Calculated properties

Crystal, Space group, Case, Method, "S (AMSET, ne = 10¹⁹ cm⁻³, T = 900 K) [μV/K]", AMSET power factor at 900 K and optimal electron doping along the most favourable axis [μW/(cm K²)], "n-type power factor anisotropy at 900 K (AMSET, best-axis peak over worst-axis value at the same doping)"
Ga3Te2Se, Cmcm, "temperature: 900, bands: hse06, carriers: electrons, doping: 19", "AMSET without the carriers' screening of phonons (r²SCAN's bands fitted to HSE06's, with spin-orbit coupling)", -380, 27.7, 2.1